First-principles data

## CaSn3Te4 (Cmmm)
r2SCAN+rVV10 results
energy above the ground-state hull: 30 meV atom⁻¹
cohesive energy E_c: 3.49 eV atom⁻¹
mass density: 5.86 g cm⁻³
ΔE_f with SOC: -0.651 eV atom⁻¹

## cubic NbNpO6Rb2 (Fm-3m, no. 225)
r²SCAN results
energy above the ground-state hull: 54 meV atom⁻¹
cohesive energy E_c: 5.74 eV atom⁻¹
mass density: 6.81 g cm⁻³
ΔE_f with SOC: -2.826 eV atom⁻¹

## monoclinic Cr2GeRb2Se6 (C2/m, no. 12)
r2SCAN+rVV10 results
energy above the ground-state hull: 58 meV atom⁻¹
cohesive energy E_c: 3.57 eV atom⁻¹
mass density: 4.76 g cm⁻³

## triclinic F8HgNa2Rb (P-1, no. 2)
r²SCAN results
energy above the ground-state hull: 35 meV atom⁻¹
cohesive energy E_c: 2.81 eV atom⁻¹
mass density: 4.06 g cm⁻³
ΔE_f with SOC: -1.949 eV atom⁻¹

## monoclinic C9H10AgNO3 (P21, no. 4)
r2SCAN+rVV10 results
energy above the ground-state hull: 184 meV atom⁻¹
cohesive energy E_c: 4.85 eV atom⁻¹
mass density: 2.12 g cm⁻³

## monoclinic C7H4S3 (C2/c, no. 15)
r2SCAN+rVV10 results
energy above the ground-state hull: 172 meV atom⁻¹
cohesive energy E_c: 5.10 eV atom⁻¹
mass density: 1.71 g cm⁻³

## Pb2FeO2BrCl (Cm)
r2SCAN+U+rVV10 results
energy above the ground-state hull: 0.0 meV atom⁻¹
mass density: 7.09 g cm⁻³
ΔE_f with SOC: -1.294 eV atom⁻¹

## Ce5Y2O13 (R3m)
r²SCAN results
energy above the ground-state hull: 47 meV atom⁻¹
cohesive energy E_c: 6.96 eV atom⁻¹
mass density: 6.48 g cm⁻³